First-principles data

formula; symmetry; case; measured; method; remark; result
cristobalite-like boron phosphate; -; +1.5% biaxial strain parallel to (100); -; GLLB-SC; -; calculated E_g (direct) 11.60 eV
VS; Pnma; -; -; DFT-PBE; -; bulk modulus B 148 GPa
α-rhombohedral boron; -; -1.6% biaxial strain parallel to (101̄0); unstrained B (β-rhombohedral, R-3m): electron mass 4.5 m_e; DFT-r2SCAN; doubtful; effective mass of electrons 0.70 m_e
Hf₃S₂Se₂Te₂; No. 12; 2D sheet, 2L; -; rev-vdW-DF2; -; cleaving energy 0.26 J/m2
KGeI3; P21; -; -; r2SCAN+rVV10; -; cell volume per atom 37.2 Å³ per atom
AlInN2; Cm; -0.75% biaxial strain in the (001) plane; Al0.5In0.5N (alloy, wurtzite, P63mc): optical gap 2.56 eV (film, sputtered on sapphire, degenerate n-type 10^20-10^21 cm-3, Burstein-Moss shifted); DFT-PBEsol; -; calculated E_g (direct) 1.198 eV
Li₂MgBr₄; No. 7; -; -; DFT-r2SCAN; -; "maximum electromechanical coupling coefficient k_t² 6.8 %; maximum longitudinal piezoelectric coefficient d_33 15.9 pC/N; maximum longitudinal piezoelectric constant e_33 0.26 C m⁻²; maximum effective transverse piezoelectric coefficient e31,f 0.19 C m⁻²; largest g_33 over all crystal orientations 340.0 mV m/N; maximum energy harvesting figure of merit e31,f²/ε 0.9 GPa"
Tl₂CdAs₂Te₅; No. 156; -; -; DFT-r2SCAN; -; magnetic moment per atom 0.00 μ_B/atom
Pb₃WO₆; No. 146; -; -; DFT-HSE06; -; calculated minimum direct band gap 3.31 eV
NaPS₃; No. 9; -; -; DFT-r2SCAN; -; magnetic moment per atom 0.00 μ_B/atom
SbPTe₃; No. 160; -; -; DFT-HSE06; -; calculated VBM–CBM gap 0.42 eV
tricalcium uranate; No. 148; -; -; TASK; -; calculated VBM–CBM gap 2.74 eV